r²SCAN run on Zn3Co2Hf3 (P-62m) finished: elastic constant C11 = 169 GPa, elastic constant C12 = 103 GPa, elastic constant C13 = 105 GPa, elastic constant C33 = 181 GPa, elastic constant C44 = 66.1 GPa
r²SCAN+U+rVV10 run on WV2Br12 (C2/m) finished: G = 10.8 GPa, modulus of elasticity = 26.8 GPa, negative ratio of transverse to axial strain = 0.24, ρ_calc = 4.84 g/cm3, bulk modulus −V(∂P/∂V) = 16.8 GPa, A^U = 0.53
r²SCAN run on PdMgF6 (R-3), evaluated at temperature T = 300 K finished: 50% quantile of the κL-weighted phonon frequency distribution = 67 cm^-1, 90% quantile of the κL-weighted phonon frequency distribution = 153 cm^-1
r²SCAN+rVV10 run on ZrMn3S5 (Pmmm) finished: largest atomic magnetic moment = 4.16 μ_B, Js = 0.00 T, Fermi-level spin polarization magnitude = 0.00 %, energy gain of the FM state over the most stable alternative spin configuration = -60 meV per magnetic atom
r²SCAN run on strontium peroxide (SrO2) (C2) finished: G = 28 GPa, modulus of elasticity = 73 GPa
r²SCAN run on Pt3Pd2Ti3 (Immm) finished: Bader partial charge averaged over Ti sites = 1.60 e, Bader partial charge averaged over Pd sites = -0.50 e, Bader partial charge averaged over Pt sites = -1.27 e
r²SCAN run on Pt3NiFe2 (Cmmm) finished: absorptive part of the interband relative permittivity at 3 eV = 17, absorptive part of the interband relative permittivity at 5 eV = 6.3
r²SCAN run on AsTe (Fm-3m) finished: enthalpy of formation = 0.14 eV/atom